DFT results

With r2SCAN, we obtain for Y5Ni2Bi (space group I4/mcm) a unit cell volume of 801.0 Å³ and a number of atoms in the cell of 32.
With HSE06+D3, we obtain for orthorhombic B<sub>2</sub>SSe<sub>2</sub> (space group Cmcm, No. 63) a unit cell volume (Z = 4) of 391.0 Å³ and a volume per atom of 19.55 Å³.
With PBEsol, we obtain for tetragonal GaLiMgZn<sub>2</sub> (space group I-4m2, No. 119) a conventional cell volume (10 atoms) of 186.3 Å³.
Calculations on FeRhBe2 (space group Fm-3m) with r2SCAN yield a volume of the conventional unit cell of 162.9 Å³ and a number of atoms in the cell of 16.
With r2SCAN, we obtain for Y2Ga3Ge (space group Pmm2) a conventional cell volume of 123.3 Å³ and a number of formula units Z of 1.
Calculations on tetragonal AlCuRh<sub>2</sub> (space group P4mm, No. 99) with HSE06 yield a unit cell volume (Z = 1) of 52.18 Å³.
With r2SCAN, we obtain for monoclinic Al<sub>2</sub>GeSn<sub>5</sub>Ti<sub>4</sub> (space group Cm, No. 8) a volume of the unit cell of 458.4 Å³ and a number of formula units Z of 2.
Calculations on orthorhombic Ge<sub>2</sub>HfNi (space group Pmn2<sub>1</sub>, No. 31) with SevenNet-0 (machine-learned potential) yield a cell volume of 130.3 Å³ and a number of atoms in the cell of 8.